Al2ZnSe2S2 [P2, #3] was studied in PBEsol+D3, where its m_e* equals 0.29 m0.
Within r2SCAN, α-NaNH2 [Fddd] is found to have a m_e* of 0.47 m0.